According to an independent-particle absorption spectrum (r²SCAN, shifted to G0W0's gap), Ca₂Mg₂GeSi (P4mm) has a calculated absorption onset relative to the band gap of 0.16 eV.
According to r²SCAN+D4, HfTiCl₄ (Pmmn) (temperature: 300) has a vdW-corrected r2SCAN phonon thermal conductivity κph in the direction of best heat conduction at room temperature of 29.5 W m⁻¹ K⁻¹, a lattice thermal conductivity anisotropy κ_max/κ_min at room temperature (dispersion-corrected r2SCAN) of 27.4, an average LTC at room temperature excluding isotope scattering, from r2SCAN Boltzmann transport calculations of 17.53 W m⁻¹ K⁻¹, a mean relative phonon linewidth at room temperature (dispersion-corrected r2SCAN) of 0.5 %, a four-phonon scattering fraction for heat-carrying modes at room temperature from the Boltzmann transport equation with r2SCAN of 3 % and a phonon mean free path at 50% cumulative lattice thermal conductivity at room temperature (BTE, r2SCAN) of 81.9 nm.